First-principles data

C₁₆H₁₈N₂O [P-1, #2] was studied in r2SCAN+rVV10, where its electron m* at 21° relative to the a axis equals 11 m0, its effective electron mass along a direction 14° from [010] equals 21 m0 and its electron m* at 18° relative to the a–b plane normal equals 47 m0.
Within r²SCAN, F₄LiPbTl [P2₁/m, #11] is found to have an electron effective mass along the b axis of 0.78 m0, an effective mass of electrons at an angle of 12° to the crystallographic c axis of 1.1 m0 and an effective mass of electrons at an angle of 12° to the normal of the (100) plane of 1.8 m0.
Within r2SCAN+rVV10, C₆H₄Cl₃N [P2₁, #4] is found to have an electron effective mass along the b axis of 2.6 m0 and an electron m* at 16° relative to the a–b plane normal of 40 m0.
Na2Sc2TiSe6 [C2/m] was studied in r²SCAN, where its me* along a equals 1.0 m0, its electron effective mass along the b axis equals 1.2 m0 and its effective electron mass along c* equals 3.5 m0.
Cl₈Ga₂Mg [C2/c, #15] was studied in r2SCAN+rVV10, where its effective mass of electrons at an angle of 13° to the crystallographic c axis equals 0.43 m0, its electron effective mass along the b axis equals 0.55 m0 and its effective mass of electrons at an angle of 13° to the normal of the (100) plane equals 0.90 m0.
Sr2Ag3US6 [C2/m] was studied in r²SCAN, where its effective mass of electrons at an angle of 17° to the normal of the (100) plane equals 3.3 m0, its electron effective mass along the b axis equals 3.3 m0 and its effective mass of electrons at an angle of 17° to the crystallographic c axis equals 6.0 m0.
CrO₄Ta [Cmmm, #65] was studied in r2SCAN+U, where its electron effective mass along the b axis equals 0.43 m0, its electron effective mass along c equals 0.73 m0 and its me* along a equals 6.6 m0.
Within r²SCAN, BaLaZnRuO6 [I-4] is found to have an effective mass of conduction electrons within the a–b plane of 4.9 m0 and an electron effective mass along c of 3.1 m0.
BiS₂Sc [P1, #1] was studied in r2SCAN+rVV10, where its electron m* at 13° relative to the a axis equals 0.30 m0, its electron effective mass at 14° from the normal to the ac plane equals 0.55 m0 and its electron m* at 7° relative to the a–b plane normal equals 1.7 m0.
AuK₄P₂Rb [P6₃/mmc, #194] was studied in r2SCAN+rVV10, where its effective mass of conduction electrons within the a–b plane equals 0.39 m0 and its electron effective mass along c equals 0.22 m0.
Within r2SCAN+rVV10, Rb5NaO2Se [P4/mmm] is found to have an effective mass of conduction electrons within the a–b plane of 0.50 m0 and an electron effective mass along c of 0.45 m0.
Within r2SCAN+rVV10, AgCsPu₂S₄ [Cmcm, #63] is found to have a me* along a of 4.1 m0, an electron effective mass along c of 8.7 m0 and an electron effective mass along the b axis of 9.7 m0.
Ag₃Cl₇Pd [Cm, #8] was studied in r2SCAN+rVV10, where its effective mass of electrons at an angle of 4° to the normal of the (100) plane equals 0.75 m0, its electron effective mass along the b axis equals 1.4 m0 and its effective mass of electrons at an angle of 4° to the crystallographic c axis equals 1.8 m0.
AgS₃SnY [Pnma, #62] was studied in r²SCAN, where its electron effective mass along c equals 0.58 m0, its me* along a equals 1.5 m0 and its electron effective mass along the b axis equals 4.4 m0.
Within r2SCAN+rVV10, C₅H₇CdCl₂N₃O₃ [P-1, #2] is found to have an effective electron mass m*e (∥ [110]) of 3.4 m0 and an electron m* at 17° relative to the a–b plane normal of 37 m0.
Within r2SCAN+rVV10, Br₆RbYZn [P312, #149] is found to have an effective mass of conduction electrons within the a–b plane of 0.63 m0 and an electron effective mass along c of 1.2 m0.
Within r2SCAN+U+rVV10, C10H18MnN4O10 [C2/m] is found to have an electron effective mass along the b axis of 3.5 m0, an effective mass of electrons at an angle of 3° to the normal of the (100) plane of 5.1 m0 and an effective mass of electrons at an angle of 3° to the crystallographic c axis of 11 m0.
Li₃P₂Sr [C2/m, #12] was studied in r²SCAN, where its electron effective mass along c equals 0.30 m0, its electron effective mass along the b axis equals 0.71 m0 and its effective mass of electrons normal to the (100) plane equals 32 m0.
Cl₃CsZn [C2/m, #12] was studied in r2SCAN+rVV10, where its electron m* at 20° relative to the a–b plane normal equals 0.51 m0 and its electron mass transverse to that direction equals 0.43 m0.
CoOs(NH3)6(SCN)6 [P-1] was studied in r2SCAN+rVV10, where its electron effective mass me* at 18° to [11−1] equals 27 m0.
Ca₂Cl₇Cs₂K [I4/mmm, #139] was studied in r2SCAN+rVV10, where its effective mass of conduction electrons within the a–b plane equals 0.44 m0 and its electron effective mass along c equals 0.50 m0.
Rb7H5S [Cmcm] was studied in r2SCAN+rVV10, where its me* along a equals 1.2 m0, its electron effective mass along c equals 2.2 m0 and its electron effective mass along the b axis equals 3.2 m0.
ordered Mg₀.₂Cd₀.₈Se [R3m, #160] was studied in r2SCAN+rVV10, where its effective mass of conduction electrons within the a–b plane equals 0.12 m0 and its electron effective mass along c equals 0.14 m0.
AgLuS₃Sr [C2/m, #12] was studied in r²SCAN, where its electron effective mass along the b axis equals 0.34 m0, its electron effective mass along c equals 0.36 m0 and its effective mass of electrons normal to the (100) plane equals 1.0 m0.
Within r²SCAN, Cd₃K₂O₄ [C2/c, #15] is found to have an effective mass of electrons at an angle of 22° to the crystallographic c axis of 0.32 m0, an electron effective mass along the b axis of 0.33 m0 and an electron effective mass me* at 15° to [101] of 0.34 m0.
Ca₃Cl₂Cu₂O₄ [I4/mmm, #139] was studied in r²SCAN, where its effective mass of conduction electrons within the a–b plane equals 0.73 m0.
Within r2SCAN+rVV10, CmSeI [Pmmn, #59] is found to have a me* along a of 2.5 m0, an electron effective mass along the b axis of 4.2 m0 and an electron effective mass along c of 44 m0.
Tl3AsS4 [Pnma] was studied in r2SCAN+rVV10, where its electron effective mass along c equals 1.1 m0, its me* along a equals 1.6 m0 and its electron effective mass along the b axis equals 1.9 m0.
O₅STi [Pnma, #62] was studied in r²SCAN, where its electron effective mass along the b axis equals 0.44 m0, its electron effective mass along c equals 33 m0 and its me* along a equals 50 m0.
Within r2SCAN+rVV10, C12H12Br2MnN4O2 [C2/c] is found to have an electron effective mass me* at 2° to [101] of 12 m0, an electron effective mass along the b axis of 14 m0 and an electron m* at 20° relative to the a axis of 19 m0.
Ba₂MnTe₅Zr [Cmc2₁, #36] was studied in r2SCAN+rVV10, where its me* along a equals 0.21 m0, its electron effective mass along c equals 1.2 m0 and its electron effective mass along the b axis equals 6.2 m0.
Within r²SCAN, BeAs2 [C2/c] is found to have an effective mass of electrons at an angle of 17° to the normal of the (100) plane of 0.30 m0, an effective mass of electrons at an angle of 17° to the crystallographic c axis of 0.42 m0 and an electron effective mass along the b axis of 0.60 m0.